## SrMn3(PO4)3 in Imma, Sr diffusing interstitially, ion charge: 2, path: the easiest that leads in all three directions
r2SCAN+U on a learned potential's paths results
3D migration barrier: 3.30 eV

## orthorhombic SrRuO3, O vacancy hopping, path: the easiest that leads in all three directions
r2SCAN on a learned potential's paths results
3D migration barrier: 1.82 eV